DFT results

## cubic Rh₄ScY₃Te₄ (P-43m)
r2SCAN results
unit cell volume: 268.6 Å³
number of formula units Z: 1
volume per atom: 22.38 Å³